DFT results

HSE06 hybrid DFT predicts that the (11-20) surface of La3P2S [P-3m1] (film 10.5 angstroms in thickness) has a work function φ of 2.7 eV.